At the DFT-r2SCAN level, SrPt2Zn3 (space group P6/mmm) shows a CIE L* of 83, an a* value of 2, a b* of 15 and a chroma C* of 15.
At the DFT-r2SCAN level, intermetallic Zr5Ag (space group P4/mmm, No. 123) shows a CIE L* of 81, an a* value of 2, a b* of 5 and a chroma C* of 5.
According to DFT-r2SCAN, Pt2Mo-type MoNi2 (space group Immm, No. 71) has a CIE L* of 83, an a* value of -1, a b* of -2 and a chroma C* of 2.
At the DFT-r2SCAN level, Y2PtGa2 (space group C2/m) shows a CIE L* of 74, an a* value of 5, a b* of 6 and a chroma C* of 8.
At the DFT-r2SCAN level, intermetallic Zr2MoIr (space group P4/mmm, No. 123) shows a CIE L* of 79, an a* value of 0.00, a b* of -1 and a chroma C* of 1.
At the DFT-r2SCAN level, lanthanum rhodium aluminum silicide (La3RhAl3Si2) (space group P-62m, No. 189) shows a CIE L* of 78, an a* value of -2, a b* of 2 and a chroma C* of 2.
According to DFT-r2SCAN, yttrium palladium gallium silicide (Y2Pd3GaSi4) (space group P-4m2, No. 115) has a CIE L* of 75, an a* value of 0.00, a b* of 1 and a chroma C* of 1.
At the DFT-r2SCAN level, intermetallic TiW7 (space group R-3m, No. 166) shows a CIE L* of 79, an a* value of 2, a b* of 3 and a chroma C* of 4.
According to DFT-r2SCAN, intermetallic TiPd8Al2 (space group C2/m, No. 12) has a CIE L* of 85, an a* value of -1, a b* of 2 and a chroma C* of 3.
According to DFT-r2SCAN, ordered AuGa1.5Al0.5 (space group P-4m2, No. 115) has a CIE L* of 78, an a* value of 2, a b* of -10 and a chroma C* of 10.
At the DFT-r2SCAN level, intermetallic Y2Rh3Zn (space group R-3m, No. 166) shows a CIE L* of 81, an a* value of -2, a b* of -2 and a chroma C* of 3.
At the r²SCAN+rVV10 level, calcium arsenide (Ca2As) (space group Fm-3m, No. 225) shows a CIE L* of 50, an a* value of 4, a b* of -5 and a chroma C* of 7.
According to DFT-r2SCAN, intermetallic SrAg2Au (space group Cmcm, No. 63) has a CIE L* of 83, an a* value of 3, a b* of -2 and a chroma C* of 3.
According to DFT-r2SCAN, lanthanum lead phosphide (La5Pb3P) (space group P6_3/mcm, No. 193) has a CIE L* of 74, an a* value of -1, a b* of 5 and a chroma C* of 5.
At the DFT-r2SCAN level, intermetallic YbSn3 (space group Pm-3m, No. 221) shows a CIE L* of 92, an a* value of -2, a b* of 2 and a chroma C* of 3.
According to DFT-r2SCAN, ZnIn5S8 (space group F-43m) has a CIE L* of 49, an a* value of -1, a b* of -10 and a chroma C* of 10.
At the DFT-r2SCAN level, ZrRhAs (space group Pnma) shows a CIE L* of 76, an a* value of 1, a b* of 1 and a chroma C* of 1.
According to DFT-r2SCAN, intermetallic Sc2RuGa (space group P4/mmm, No. 123) has a CIE L* of 77, an a* value of 2, a b* of 3 and a chroma C* of 3.
At the DFT-r2SCAN level, CoAgZn2 (space group P4/mmm) shows a CIE L* of 84, an a* value of -2, a b* of 10 and a chroma C* of 10.
According to DFT-r2SCAN, Sc4Ru2GaSn (space group R-3m) has a CIE L* of 71, an a* value of -2, a b* of -4 and a chroma C* of 4.
At the DFT-r2SCAN level, Sc2MnRh5B2 (space group P4/mbm) shows a CIE L* of 77, an a* value of 2, a b* of 7 and a chroma C* of 7.
At the DFT-r2SCAN level, intermetallic ZrRu6Al5 (space group Immm, No. 71) shows a CIE L* of 67, an a* value of 2, a b* of -3 and a chroma C* of 4.
At the DFT-r2SCAN level, Mo5Re24 (space group I-43m) shows a CIE L* of 82, an a* value of 0.00, a b* of 3 and a chroma C* of 3.
According to r²SCAN+rVV10, Sn3AsTeS (space group P2_1/m, No. 11) has a CIE L* of 76, an a* value of 1, a b* of 1 and a chroma C* of 1.
At the DFT-r2SCAN level, intermetallic Hf3Mn (space group Immm, No. 71) shows a CIE L* of 77, an a* value of 1, a b* of 0.00 and a chroma C* of 1.
At the DFT-r2SCAN level, Ca3ZrRh4 (space group P4/mmm) shows a CIE L* of 77, an a* value of 1, a b* of 13 and a chroma C* of 13.
At the DFT-r2SCAN level, intermetallic BaAg3Al5 (space group Cmcm, No. 63) shows a CIE L* of 82, an a* value of 0.00, a b* of -3 and a chroma C* of 3.
At the DFT-r2SCAN level, Ba3Au2Zn4 (space group C2/m) shows a CIE L* of 84, an a* value of -4, a b* of 8 and a chroma C* of 9.
At the r²SCAN+rVV10 level, CsZnSbTe3 (space group Cmcm, No. 63) shows a CIE L* of 72, an a* value of -4, a b* of 4 and a chroma C* of 6.
According to DFT-r2SCAN, intermetallic LaPd2Zn5 (space group Immm, No. 71) has a CIE L* of 88, an a* value of 0.00, a b* of 7 and a chroma C* of 7.